Simulation summary

DFT (r2SCAN) predicts that hcp Ir [P6_3/mmc, No. 194] (+2.4% biaxial strain parallel to (11-20)) has a (11-20) out-of-plane strain of -1.568 %. hybrid DFT (HSE06) predicts that Lu2S3 [C2/c, No. 15] has a calculated Eg^dir of 2.708 eV. r2SCAN with spin–orbit coupling gives electrons in MgTe [R3m] a largest ratio of power factor to scattering time at 300 K with a thermopower of at least 100 μV/K in magnitude of 1.8 ×10¹⁰ W/(m K² s) and a largest ratio of power factor to scattering time at 600 K with a thermopower of at least 100 μV/K in magnitude of 42 ×10¹⁰ W/(m K² s). r2SCAN+rVV10 with HSE06 band edges predicts that P4_12_12 Ti5Si4(001) deposited on I4/mmm Ba2ZrO4(001) (remark: this method failed a lab check: a barrier's change between two metals on one substrate) has an n-SBH of 0.27 eV and a p-SBH of 4.34 eV. r2SCAN+rVV10 predicts that Cu2AuTaTe4 [P-42m] has a crystallographic density Dx of 7.81 g/cm^3, a decomposition energy (negative if stable) of -5 meV/atom and a cohesive energy per atom of 4.07 eV atom⁻¹. DFT (r2SCAN) gives CS3V3 [P2_1/m, No. 11] a maximum spin moment within an atomic sphere of 0.99 μB. hybrid DFT (HSE06) gives Co6Ge4Pd [P3m1, No. 156] a density of states N(E) averaged over approximately EF ± 0.4 eV of 0.255 states/eV per atom, a spin polarization near the Fermi level of -7.65 % and a maximum site-projected spin moment of 2.045 μB. DFT (r2SCAN) gives Hg6InNa [Cmmm, No. 65] a density of states at the Fermi level of 0.28 per eV per atom. r2SCAN+rVV10 predicts that Ba3Ga2As4 [C2/m] has a real part of the dielectric function at 633 nm of 13 and an imaginary permittivity ε″ at 633 nm of 7.4. DFT (r2SCAN) predicts that MgYInSiO6 [R3] has an average electron effective mass of 0.40 m0. r2SCAN+U gives vanadomalayaite (CaO5SiV) an electron DOS effective mass of 7.4 m0, a conduction band effective density of states Nc at 300 K of 5e+20 per cm³, a CB1–CB2 separation within the CBM spin channel of 0.00 eV, a mh of 5.1 m0, a hole density-of-states effective mass of 6.6 m0 and a NV (300 K) of 4.3e+20 per cm³. In the lab, BMn (Pnma) shows a formation enthalpy of -75.3 kJ/mol (298 K). r2SCANh gives FeB-type BMn an E_form of -0.2 eV atom⁻¹. r2SCAN+rVV10 gives GeORbSe2Tl [C2/m, No. 12] a calculated spin-orbit-corrected direct band-gap energy of 2.16 eV. r2SCAN+rVV10 gives Cl8NpSn2 [C2/m, No. 12] a chlorine 3p occupation number per atom of 5.3 and an occupied Cl 3p band center relative to the valence band maximum of -2.51 eV. DFT (r2SCAN) gives CsO7P2Y [P2_1/c, No. 14] an average volume per atom of 17 A^3/atom. r2SCAN with HSE06 band edges gives the ScGe/SiGe(001) interface an n-SBH of 0.515 eV and a p-SBH of 0.519 eV. DFT (r2SCAN) gives CrPt2V [P4/mmm, No. 123] a worst-axis ρ0λ of 10.6 ×10⁻¹⁶ Ω m² and a transport spin polarization of -10 %. r2SCAN+rVV10 gives SrMnTeO6 [P312] a directionally averaged hole effective mass (harmonic mean) of 2.778 m0 and a maximum site-projected spin moment of 2.623 μB. AM05 gives YAu2AgGa2 [P-3m1] an E_form of -0.5 eV atom⁻¹. r2SCAN+rVV10 with HSE06 band edges predicts that interstitial As in Ba2MgAs2 [Cmc21] has a (+/0) donor level above the valence band of 0.69 eV, a (+/0) donor level below the conduction band of 0.78 eV, a (0/-) acceptor level above the valence band of 0.81 eV and a (0/-) acceptor level below the conduction band of 0.65 eV. r2SCAN with HSE06 band edges predicts that N on the O site (N_O) in B2CsO6Ta [Pmn2_1, No. 31] (2a site at (0, 0.48, 0.74)) has a (+/0) donor level above the valence band of 0.75 eV, a (+/0) donor level below the conduction band of 4.18 eV, a (0/-) acceptor level above the valence band of 2.48 eV and a (0/-) acceptor level below the conduction band of 2.45 eV. DFT (r2SCAN) predicts that Ga4MnNi3Y2 [P-4m2, No. 115] has a worst-axis ρ0λ of 55.4 ×10⁻¹⁶ Ω m². r2SCAN+rVV10 gives the 193Ir nuclear gamma resonance (NGR) spectrum of Br6Cs2IrTl [Fm-3m, No. 225] an isomer shift (IS) at the Ir site relative to Ir metal of -2.02 mm/s and a ΔEQ(Ir) of 0.00 mm/s. DFT (r2SCAN) predicts that NaRhF6 [R-3] (-1.6% biaxial strain in the (0001) plane) has a softest optical mode frequency at q = 0 (negative if unstable) of -873.3 cm⁻¹. HSE06 with spin–orbit coupling predicts that holes in Ti2FePtSb2 [I-42d] has a highest power factor normalised by the relaxation time at 300 K of 23 ×10¹⁰ W/(m K² s), a highest power factor normalised by the relaxation time at 600 K of 53 ×10¹⁰ W/(m K² s) and a highest power factor normalised by the relaxation time at 900 K of 68 ×10¹⁰ W/(m K² s). DFT (r2SCAN) gives Cu2La3Zn [P4/mmm, No. 123] an ε2 at 3 eV excluding the intraband (Drude) term of 8.1 and an ε2 at 5 eV excluding the intraband (Drude) term of 6.8. DFT (r2SCAN) predicts that Mn3FeSi4 [R3] has an E_form of -0.3 eV atom⁻¹. DFT (r2SCAN) gives IrNdP [I4_1md, No. 109] an ε2 at 0.5 eV excluding the intraband (Drude) term of 44, an ε2 at 0.75 eV excluding the intraband (Drude) term of 20, an ε2 at 1 eV excluding the intraband (Drude) term of 25, an ε2 at 1.25 eV excluding the intraband (Drude) term of 23, an ε2 at 1.5 eV excluding the intraband (Drude) term of 20 and an ε2 at 2 eV excluding the intraband (Drude) term of 17. DFT (r2SCAN) gives P on Si's site next to P on Si's site in beta-Si3N4 [P63/m] (remark: some electrons of P_Si–P_Si(-4) may be the host's own; P_Si–P_Si(-4) may not be converged; P_Si–P_Si(-6) may not be converged; some electrons of P_Si–P_Si(-6) may be the host's own) a (4-/6-) transition level above the valence band of 4.99 eV. DFT (r2SCAN) predicts that RuTi2W [P4/mmm, No. 123] has a mean imaginary part of the interband dielectric function from 800 to 2500 nm of 28. r2SCAN+rVV10 gives Ag2S2Se2SnSr [C2, No. 5] an occupied Se 4p band center relative to the valence band maximum of -3.68 eV, a sulfur 3p occupation number per atom of 4.9 and an occupied S 3p band center relative to the valence band maximum of -3.83 eV. hybrid DFT (HSE06) predicts that Co in an interstitial position (Co_i) in 2H-MoS2 [P6_3/mmc, No. 194] (remark: further charges may be stable) has a (+/0) donor level above the valence band of 1.19 eV, a (+/0) donor level below the conduction band of 0.26 eV, a (0/-) acceptor level above the valence band of 1.32 eV and a (0/-) acceptor level below the conduction band of 0.13 eV.